DFT results

CrIr2Rh [I-4m2] | HSE | average DOS within approximately ±0.4 eV of the Fermi level 0.631 states/eV per atom | spin polarisation in the vicinity of the Fermi level 20.00 % | maximum local spin moment 3.198 μ_B
CuCo [P3m1], nickel-for-copper substitution (site 4 of 4), doped with 25% nickel | HSE12s (remark: doubtful: the cells may be in different spin or electronic states, so their differences needn't come from the stated change) | average DOS within approximately ±0.4 eV of the Fermi level 0.291 states/eV per atom | spin polarisation in the vicinity of the Fermi level -21.59 % | net μ_spin per cell 9.2 μ_B | maximum local spin moment 2.358 μ_B
tetragonal NbSrO₃, neutral interstitial hydrogen, supercell of 30 atoms | r²SCAN | average DOS within approximately ±0.4 eV of the Fermi level 0.239 states/eV per atom
Pd₃Co₁₁ [P3m1] | HSE | average DOS within approximately ±0.4 eV of the Fermi level 0.278 states/eV per atom | spin polarisation in the vicinity of the Fermi level -21.02 % | maximum local spin moment 2.344 μ_B
In6PBi2Sb3 [Cm] | r²SCAN | average DOS within approximately ±0.4 eV of the Fermi level 0.072 states/eV per atom
Al₃FeSi₂ [I4cm], neutral iron vacancy, supercell of 24 atoms | mBEEF | average DOS within approximately ±0.4 eV of the Fermi level 0.317 states/eV per atom
Ag₃Pt₅ [Cmmm], neutral silver vacancy (next to 4 Ag and 8 Pt), supercell of 32 atoms | HSEsol | average DOS within approximately ±0.4 eV of the Fermi level 0.599 states/eV per atom
V₂HfSe₄ [Imma] | GGA-PBEsol | average DOS within approximately ±0.4 eV of the Fermi level 0.530 states/eV per atom | maximum local spin moment 2.203 μ_B
C₂₆H₁₂Cl₄GaTe₁₄ [P2₁/m] | r2SCAN+rVV10 (remark: doubtful: the average over energy may be far from the value at the Fermi level itself, and can even change the other way) | average DOS within approximately ±0.4 eV of the Fermi level 0.060 states/eV per atom
Y5NiPb3 [P63/mcm], neutral Y-on-Ni antisite, 36-atom cell | GGA-PBEsol | average DOS within approximately ±0.4 eV of the Fermi level 0.822 states/eV per atom
Bi₂AgF₈ [C2/m] | r²SCAN | average DOS within approximately ±0.4 eV of the Fermi level 0.288 states/eV per atom
Sn₄Pt₄PdNi₃ [Cm] | GGA-PBEsol | average DOS within approximately ±0.4 eV of the Fermi level 0.475 states/eV per atom
NiAuIn2 [P-3m1] | HSE | average DOS within approximately ±0.4 eV of the Fermi level 0.355 states/eV per atom
Pd₅Pt₅Fe₂ [C2/m], neutral iron antisite on the platinum site (next to 2 Fe, 7 Pd and 3 Pt), supercell of 36 atoms | GGA-PBEsol | average DOS within approximately ±0.4 eV of the Fermi level 0.966 states/eV per atom | spin polarisation in the vicinity of the Fermi level -14.77 % | net μ_spin per cell 29.99 μ_B | maximum local spin moment 3.267 μ_B
RuMo₄Ti₃N₈ [Cm], neutral molybdenum vacancy (site 3 of 4), supercell of 32 atoms | HSE12 | average DOS within approximately ±0.4 eV of the Fermi level 0.185 states/eV per atom
Mo₂Nb₄Si₃Ge [Cm] | HSE | average DOS within approximately ±0.4 eV of the Fermi level 0.477 states/eV per atom
MnFe9CoPt [I4/mmm], I4/mmm order with 0% unlike pairs | BEEF-vdW | average DOS within approximately ±0.4 eV of the Fermi level 0.853 states/eV per atom | spin polarisation in the vicinity of the Fermi level -16.93 % | maximum local spin moment 2.806 μ_B
ZnPd₄Sc₂Y [R3̄m] | r²SCAN | average DOS within approximately ±0.4 eV of the Fermi level 0.591 states/eV per atom
SnSi3C2Ge2 [P3m1], neutral Si vacancy (site 6 of 6), 48-atom cell | HSE | average DOS within approximately ±0.4 eV of the Fermi level 0.094 states/eV per atom
Ga₂PtNiZr₈ [P422] | AM05 | average DOS within approximately ±0.4 eV of the Fermi level 1.251 states/eV per atom
Co₂Np [Fd3̄m], neutral cobalt vacancy, supercell of 24 atoms | r²SCAN (remark: doubtful) | average DOS within approximately ±0.4 eV of the Fermi level 1.525 states/eV per atom | spin polarisation in the vicinity of the Fermi level 47.08 % | net μ_spin per cell 14.83 μ_B | maximum local spin moment 3.515 μ_B
TaMo3 [P4/mmm] | GGA-PBEsol | average DOS within approximately ±0.4 eV of the Fermi level 0.518 states/eV per atom
Sc6Ir5Pt [Cmmm], neutral Sc-on-Ir antisite (site 1 of 3), 36-atom cell | GGA-PBEsol | average DOS within approximately ±0.4 eV of the Fermi level 0.504 states/eV per atom
Co₆Hf₃B₃Si₂Ge [Fmm2], under biaxial strain of -2.25% in the (001) plane | r2SCAN+rVV10+SOC | average DOS within approximately ±0.4 eV of the Fermi level 0.442 states/eV per atom | E_strain 15.91 meV per atom | mean in-plane stress (negative in compression) -10.04 GPa